- akdalaite (Al5O7(OH)): HSE unit-cell volume 235.2 Å³, number of formula units Z 2
- Nb1 P2 Se7 (Pbam): r2SCAN+rVV10 unit-cell volume 1014 Å³, number of atoms in the cell 40, volume per atom 25.36 Å³
- Ba2 Ni3 Pt1 (R-3m): SG4 unit-cell volume (hexagonal axes) 322.9 Å³, number of formula units Z 3
- stannite Cu2HgSnTe4: PET-OMAD-S (machine-learned potential) unit-cell volume 474.4 Å³, number of formula units Z 2
- Re1 W1 Zr1 (Imma): r²SCAN unit-cell volume 215.3 Å³, number of atoms in the cell 12, volume per atom 17.94 Å³
- C2 N3 Ta2 W3 (P3m1): vdW-DF3-opt2 unit-cell volume 105.9 Å³, number of atoms in the cell 10
- Ag1 Ni1 Pd1 Sn1 (Amm2): PET-OMat-S (machine-learned potential) unit-cell volume (16 atoms) 259.9 Å³
- Mg5HgS4Se2 (P3m1): WC unit-cell volume 296.2 Å³, number of formula units Z 1